* orthorhombic ordered Mg₀.₅Zn₀.₅S [Pna2₁], (110) surface plane: r2SCAN+rVV10 γ_surf 0.66 J/m2
* hexagonal TaReP₂ [P6̄m2], (101̄0) surface plane: DFT-r2SCAN γ_surf 1.83 J/m2
* tetragonal IrPtSn₄ [P4/mmm], (101) surface plane, 3.7-Å-thick slab: DFT-HSE06 (remark: doubtful: it includes the strain energy of another functional's geometry) γ_surf 0.80 J/m2
* monoclinic NdPaC₂ [P2/m], (113̄) surface plane: DFT-r2SCAN γ_surf 1.02 J/m2
* orthorhombic La₃CuO [Cmcm], (023) surface plane: DFT-r2SCAN (remark: perhaps lowered by a distortion) γ_surf 0.80 J/m2
* monoclinic YAlSe₃ [P2₁/c], (100) surface plane: DFT-r2SCAN γ_surf 0.19 J/m2
* monoclinic FeSi (iron monosilicide) [C2/m], (401) surface plane: DFT-r2SCAN γ_surf 1.83 J/m2
* orthorhombic Ca₂PF [Pmmn], (112) surface plane: DFT-r2SCAN γ_surf 0.68 J/m2
* monoclinic Sr₂MgTeO₆ [C2/m], (201̄) surface plane, terminated by half a layer of Mg, with SrO₂ beneath: DFT-r2SCAN γ_surf 1.40 J/m2
* BaAl4S7 [Pmn21], (010) surface, ending in BaS3 over 2 Al: DFT-r2SCAN γ_surf 0.61 J/m2
* tetragonal Ti₄FeRh [P4/mmm], (101) surface plane, 11.4-Å-thick slab: DFT-PBEsol γ_surf 2.45 J/m2
* Mg4Mn5Te3O18 [P-1], (010) surface: DFT-r2SCAN γ_surf 0.91 J/m2
* trigonal Nb₃GaSi₅ [P3₁21], (033̄1) surface plane: DFT-r2SCAN γ_surf 1.98 J/m2
* orthorhombic YAlGeO₅ [Pbam], (121) surface plane: DFT-r2SCAN γ_surf 1.56 J/m2
* trigonal MoTe₃O₉ [P31c], (0001) surface plane: r2SCAN+rVV10 γ_surf 0.25 J/m2
* CuAl2PN4 [Pmn21], (230) surface: r2SCAN+rVV10 γ_surf 2.22 J/m2
* orthorhombic NdOF (neodymium oxide fluoride) [Pnma], (101) surface plane: r2SCAN+rVV10 γ_surf 1.24 J/m2
* hafnon (hafnium(IV) silicate), (100) surface plane, O-terminated, with HfSiO₂ beneath: DFT-r2SCAN γ_surf 1.16 J/m2
* orthorhombic Zr₃Mn₂Ga₆ [Pmmn], (010) surface plane: DFT-r2SCAN γ_surf 1.60 J/m2
* CdMoN2 [P63mc], (0001) surface: r2SCAN+rVV10 γ_surf 1.29 J/m2
* tetragonal Y₅RhPd₄ [P4/mmm], (101) surface plane, 13.5-Å-thick slab: vdW-DF3-opt2 (remark: doubtful: it includes the strain energy of another functional's geometry) γ_surf 1.59 J/m2
* hexagonal K₂Hg [P6₃/mmc], (112̄2) surface plane: r2SCAN+rVV10 γ_surf 0.07 J/m2
* LiMgCl2Br [P21/m], (100) surface, 12.5 Å film: DFT-r2SCAN γ_surf 0.25 J/m2
* monoclinic CsBi₄Se₇ [C2/m], (100) surface plane: DFT-r2SCAN (remark: may be polar) γ_surf 0.27 J/m2